DFT results

crystal & space group & method & remark & result \\
\hline
ScSnIO6 & P312 & HISS & - & unit cell volume 127.3 Å³; number of atoms in the cell 9 \\
Cr₈Al & C2/m & SevenNet-0 (machine-learned potential) & - & unit cell volume (18 atoms) 216.5 Å³ \\
Gd₃ScO & Pm3̄m & HISS & not the ground state & volume of the unit cell 123.7 Å³; number of formula units Z 1 \\
LaNi₄Zn & P6̄m2 & MACE-MPA-0 (machine-learned potential) & - & unit-cell volume (6 atoms) 89.99 Å³ \\
HfTi3O8 & C2/m & r2SCAN & - & unit cell volume 262.1 Å³; number of formula units Z 2 \\
LiZnP & F-43m & r2SCAN & - & unit-cell volume 186.0 Å³; number of formula units Z 4; volume per atom 15.50 Å³ \\
NaBa3TaS6 & R-3c & r2SCAN+rVV10 & - & cell volume (hexagonal axes) 1723 Å³; number of formula units Z 6 \\
hcp Zn & P63/mmc & CHGNet 0.3.0 (machine-learned potential) & - & cell volume V 30.72 Å³; number of atoms in the cell 2; volume per atom 15.36 Å³ \\
Ti₆Mn₃Al₂Tl & Cmmm & HSE06 & - & unit cell volume 359.5 Å³; number of atoms in the cell 24 \\
strontium cobaltite & P4₂/mnm & r2SCAN+U & - & volume of the conventional unit cell 228.4 Å³; number of atoms in the cell 20 \\
elpasolite cesium sodium scandium chloride & - & rSCAN & - & volume of the conventional unit cell 1146 Å³; number of atoms in the cell 40 \\
Nb₅Cr & Cmmm & r2SCAN & - & volume of the conventional unit cell 202.9 Å³; number of formula units Z 2; volume per atom 16.91 Å³ \\